Computed values

TaScO4 (space group I-4m2, #119) / r2SCAN, of the electrons alone, at long wavelengths / double refraction: 0.061 / n: 2.088